Calculations on YPd2O4 [I41/a] with DFT-r2SCAN yield a net magnetic moment per f.u. of 0.00 μB. With DFT-r2SCAN, we obtain for Pd2SbY [No. 139] a net magnetic moment of 0.00 μB per formula unit. With DFT-r2SCAN, we obtain for CuO8V3 [No. 2] a magnetic moment of 0.00 μB per formula unit. Calculations on MnP-type molybdenum monoarsenide with DFT-r2SCAN yield a total spin moment of 0.00 μB per formula unit. Calculations on Ce2CuMg4Pt [No. 38] with DFT-HSE06 (remark: another spin order may be lower) yield a net magnetic moment of 2.23 μB per formula unit. Calculations on LuMoO4 [No. 141] with DFT-r2SCAN (remark: another spin order may be lower) yield a net moment per formula unit of 1.00 μB. Calculations on Ge5La8Te [No. 82] with DFT-r2SCAN (remark: the magnetic order is undecided) yield a net magnetic moment of 1.52 μB per formula unit. With HSEsol, we obtain for K2NiF4-type MnO4Sr2 a total spin moment per formula unit of 0.00 μB. With rVV10, we obtain for Mn3FeNi4 [P4/mmm] (remark: another spin order may be lower) a net moment per formula unit of 16.36 μB. Calculations on Sr4Ge3O10 [I4/mmm] with DFT-r2SCAN yield a total magnetic moment of 0.00 μB/formula unit. Calculations on VSi [P213] with DFT-r2SCAN yield a net magnetisation of 0.00 μB per formula unit. With DFT-PBEsol, we obtain for CoMgSc2 [No. 123] a net magnetic moment of 0.54 μB per formula unit. With r2SCAN+U, we obtain for MgO4Ti3 [No. 62] a magnetic moment of 0.00 μB/formula unit. Calculations on KAcRh4As4 [P4/mmm] with r2SCAN+rVV10 yield a total spin moment of 0.00 μB per formula unit. With DFT-r2SCAN, we obtain for LuNiB4 [Cmmm] a magnetic moment of 0.00 μB/formula unit. Calculations on Cl8HfV [No. 3] with PBE+D3(BJ) (remark: another spin order may be lower) yield a magnetic moment per formula unit of 1.0 μB.